r2SCAN predicts that BaLa2Ta2N6 [I4/mmm] has a Ba root mean square displacement (1D RMSD) at 298 K of 0.076 Å, a La root mean square displacement (1D RMSD) at 298 K of 0.071 Å, a Ta root mean square displacement (1D RMSD) at 298 K of 0.059 Å and a N root mean square displacement (1D RMSD) at 298 K of 0.107 Å.
r2SCAN predicts that PrRhIn [P-62m] has a modulus of elasticity in shear of 31.7 GPa, an E-modulus of 85.7 GPa, a lateral contraction ratio ν of 0.35, a ρ_calc of 8.72 g/cm^3, a bulk modulus of 95.9 GPa and an elastic anisotropy (universal index) of 0.44.
r2SCAN+rVV10 gives AuGa5Te8 [C2] a compression modulus of 37 GPa.
LDA predicts that Ta4GeP3 [C2] (remark: doubtful: it includes the strain energy of another functional's geometry) has an excess enthalpy over a mechanical mixture of I41md TaGe and I41md TaP of 12.12 meV/atom.